Computed values

crystal; space group; case; functional; remark; result
Rb2CuCl4·2H2O; P42/mnm; -; r2SCAN+U; -; ΔE_f -1.38 eV atom⁻¹
amorphous GeAsSe (atomic ratio Ge:As:Se = 13:31:56); -; -; r2SCAN+rVV10; a learned potential made the glass; density 4.33 g cm⁻³
LiSbTe2; R-3m; -; r²SCAN; -; conduction-band effective mass 0.17 m0
ThN(100)/LaBO3(101) interface; -; -; r2SCAN+rVV10; -; "shortest nearest-neighbour distance across the interface 1.62 Å; interface dipole barrier 1.07 eV"
Y3RhSn3; C2/m; -; r²SCAN; -; "Fermi-level DOS projected onto Y 4d orbitals (per eV per Y atom) 0.78; Fermi-level DOS projected onto Rh 4d orbitals (per eV per Rh atom) 0.52; Fermi-level DOS projected onto Sn 5s orbitals (per eV per Sn atom) 0.018; Fermi-level DOS projected onto Sn 5p orbitals (per eV per Sn atom) 0.31"
Sr2MgAu2Zn; Ibam; -; r²SCAN; -; "elastic constant C11 59.8 GPa; elastic constant C12 38.8 GPa; elastic constant C13 39.3 GPa; elastic constant C22 57.0 GPa; elastic constant C23 40.4 GPa; elastic constant C33 56.9 GPa"
OsSi4P4; P1; +3% uniaxial strain along [010]; r²SCAN; without LO-TO splitting; ω_max(Γ) 515 cm^-1
Cu3Al(100)/Tl2O(0001) interface; -; -; r2SCAN+rVV10; -; "shortest nearest-neighbour distance across the interface 2.62 Å; interface dipole barrier 0.95 eV"
BBaF5; Pmn21; p-type transport; r2SCAN + SOC; The holes are so heavy that they may hop rather than move in bands, which the calculation assumes; "thermopower at 900 K for a doping level of 1e+18 cm⁻³ 885 uV/K; thermopower at 900 K for a doping level of 1e+19 cm⁻³ 687 uV/K; thermopower at 900 K for a doping level of 1e+20 cm⁻³ 489 uV/K; thermopower at 900 K for a doping level of 1e+21 cm⁻³ 289 uV/K"
In4N12P6S; Cm; -; r²SCAN; -; "elastic constant C44 23.4 GPa; elastic constant C55 94.0 GPa; elastic constant C66 68.8 GPa; elastic constant C15 -9.7 GPa; elastic constant C25 -3.1 GPa; elastic constant C35 -7.7 GPa"
cesium tetrabromothallate; P212121; -; r2SCAN+rVV10 and r2SCAN; signs depend on the cell's orientation; "piezoelectric tensor component e14 0.02 C m⁻²; piezoelectric tensor component e25 0.00 C m⁻²; piezoelectric tensor component e36 -0.01 C m⁻²"
C6H22Cl4N2Sn; P-1; -; r2SCAN+rVV10; -; "conduction-band density-of-states effective mass 1.0 m0; N_c at 300 K 2.6e+19 cm^-3; energy separation to the next conduction band 1.22 eV; hole effective mass m_p* 5.6 m0; effective hole mass for density of states calculations 8.6 m0; valence band effective density of states N_v at 300 K 6.3e+20 cm^-3"
Cl2Cs2F4Ti; C2/m; (001) plane strained biaxially by -1.6%; PBEsol; -; "lowest zone-center optical phonon frequency (negative if imaginary) 47.55 cm^-1; average ε_∞ 2.414; direction-averaged n(0) 1.554"
RhSbS4; C2/m; at 300 K; r2SCAN+rVV10; -; "ω at 50% κ_ph accumulation 69 cm^-1; ω at 90% κ_ph accumulation 143 cm^-1"
AuMg2PtSr; I4mm; -; r²SCAN; -; "ε_2^inter(0.5 eV) 32; ε_2^inter(0.75 eV) 43; ε_2^inter(1 eV) 37; ε_2^inter(1.25 eV) 20; ε_2^inter(1.5 eV) 14; ε_2^inter(2 eV) 13"
O8Rb3Se2Tl; P-3m1; -; r²SCAN; -; "energy above the hull (EAH) 19 meV per atom; atomisation energy per atom 3.66 eV atom⁻¹; density 4.57 g cm⁻³; E_form (SOC) -1.354 eV atom⁻¹"
scheelite-type silver pertechnetate; -; -; r²SCAN; -; static dielectric constant κ 9.0
Ag4Au3In2; P-1; -; r²SCAN; -; density of states at the Fermi level with spin-orbit coupling 0.27 per eV per atom
ScPtBi; F-43m; -; r²SCAN; without LO-TO splitting; ω_max(Γ) 202 cm^-1
K4US5; I4; -; r2SCAN shifted to the HSE06 gap + SOC; -; "long-wavelength limit of the optical refractive index n_∞ 2.12; optical permittivity ε_opt 4.49; refractive index at 589 nm 2.42; optical birefringence (λ → ∞) 0.081; birefringence at 589 nm 0.121; direct absorption onset at α = 1 μm⁻¹ 2.16 eV"
Ag2CdSTe; P3m1; -; HSE06; -; calculated energy gap 0.60 eV
Ba4CaO5; I4/m; -; PBEsol; -; calculated minimum direct band gap 2.029 eV
bismuth metasilicate; Cmc21; -; CAM-B3LYP; -; calculated energy gap 6.87 eV
BaCo2Si; Pmmn; -; r²SCAN; -; ΔE_f -0.25 eV atom⁻¹
BeF6TlY; P21/m; -; r²SCAN; -; "energy above the hull (EAH) 0.0 meV per atom; atomisation energy per atom 5.32 eV atom⁻¹; density 5.56 g cm⁻³; E_form (SOC) -3.605 eV atom⁻¹"
K2SbF5; P21/c; -; r²SCAN; -; "electron effective mass m_e* along the b direction 1.1 m0; electron mass 6° off the ab-plane normal 2.2 m0; effective mass of electrons at an angle of 6° to the crystallographic a axis 2.8 m0"
In2TeS; Ima2; +1.2% biaxial strain in the (001) plane; PET-OMat-S (machine-learned potential); -; "E(ε) − E(0) 1.070 meV per atom; half-trace of the in-plane stress tensor (compression negative) 0.459 GPa"
CsRbBa3IrTa3O13; Amm2; -; r2SCAN+rVV10; -; ΔE_f -2.90 eV atom⁻¹
MgFeCo3O8; R-3m; neutral O vacancy (3-fold site), 26-atom cell; PBEsol; -; "mean radial shift ⟨Δr⟩ of the defect's first neighbours (negative if inward) 0.035 Å; greatest distance moved by any host atom 0.068 Å"
Ga7AlAs8; F-43m; -; r²SCAN; signs depend on the cell's orientation; electronic term of the EO tensor element r41 3.06 pm/V
AgInPdZn; F-43m; -; r²SCAN; -; bulk modulus B 119 GPa
ScSnZr; I4mm; -; PET-OMat-S (machine-learned potential); without LO-TO splitting; ω_max(Γ) 211 cm^-1